At the DFT-r2SCAN level, the Au_Pb + Pb_Au antisite pair in Pb4Au3Th3 (space group I-43d) (charge: 0) shows an energy to exchange two nearby atoms of 1.22 eV. At the r2SCAN+rVV10 level, As and B on each other's sites in Rb3BAs2 (space group C2/c) (charge: 0) shows an energy to exchange two nearby atoms of 2.82 eV. According to r2SCAN+rVV10, the Al_Sb + Sb_Al antisite pair in ordered AlSb0.5P0.5 (space group I-42d) (charge: 0) has an energy to exchange two nearby atoms of 3.33 eV. According to r2SCAN+rVV10, Cu and In on each other's sites in Cu2In2Te3S (space group C2) (charge: 0) has an energy to exchange two nearby atoms of 0.73 eV. According to DFT-r2SCAN, the Ca_Rh + Rh_Ca antisite pair in post-perovskite RhCaO3 (charge: 0) has an energy to exchange two nearby atoms of 3.59 eV.